Computed values

Crystal; Symmetry; Method; Density [g/cm³]; Cohesive energy [eV/atom]; States at Fermi level [per eV per atom]; experiment
FeB; Cmcm; DFT (PBE); 6.94; 5.96; 0.78; FeB (Pnma): density = 6.75 g/cm³